Computed values

[DFT (r2SCAN)] Pb2ZrTiO6 (R3): energy separation ΔE to the next valence band = 0.00 eV
[DFT (r2SCAN)] CsSbClF3 (I-42m, No. 121): energy separation ΔE to the next valence band = 0.57 eV
[r²SCAN+rVV10] Cs3Pr2SmSe6 (C2/m, No. 12): energy separation ΔE to the next valence band = 0.00 eV
[DFT (r2SCAN)] RbCa(NH2)3 (C2/c, No. 15): energy separation ΔE to the next valence band = 0.42 eV
[DFT (r2SCAN)] Ag2VO3F (P21/c): energy separation ΔE to the next valence band = 0.00 eV
[r²SCAN+rVV10] C6H22N4O16P4Zn4 (P-1, No. 2): energy separation ΔE to the next valence band = 0.02 eV
[DFT (r2SCAN)] Sr3MgRe2N6 (P-3m1, No. 164): energy separation ΔE to the next valence band = 0.61 eV
[r²SCAN+rVV10] C18H14Cl2N2O2 (P-1, No. 2): energy separation ΔE to the next valence band = 0.01 eV
[DFT (r2SCAN)] Tl2PtTe3O12 (R-3m, No. 166): energy separation ΔE to the next valence band = 0.00 eV
[DFT (r2SCAN)] KNd2NbO6 (C2/m, No. 12): energy separation ΔE to the next valence band = 0.07 eV
[r²SCAN+rVV10] TlScGeSe3 (P21/m, No. 11): energy separation ΔE to the next valence band = 0.50 eV
[DFT (r2SCAN)] LiBi(CO3)2 (R-3, No. 148): energy separation ΔE to the next valence band = 0.67 eV
[r²SCAN+rVV10] Cs2AgBr7 (I4/mmm, No. 139): energy separation ΔE to the next valence band = 0.83 eV
[DFT (r2SCAN)] Y2Bi2O7 (P21): energy separation ΔE to the next valence band = 0.00 eV
[r²SCAN+rVV10] C20H15NO (P-1, No. 2): energy separation ΔE to the next valence band = 0.12 eV
[DFT (r2SCAN)] CsTm(SeO3)Cl2 (P21/c): energy separation ΔE to the next valence band = 0.00 eV